Computed values

compound, symmetry, method, MAE/V [MJ/m³], magneto-crystalline anisotropy energy E_MCA [meV per magnetic atom], anisotropy field [T], κ (magnetic hardness), theoretical maximum energy product [kJ/m³], total spin magnetisation (μ₀M_spin) [T]
ordered Sr0.5Ca0.5Ni5, #47, r2SCAN+SOC, 1.07, 0.11, 7.6, 3.29, 25, 0.35